DFT results

According to PBEsol+U+V (U and V by linear response), Mg3NiO4 [Pm-3m] (element: Ni) has an energy gap at the PBEsol+U+V level of 4.20 eV.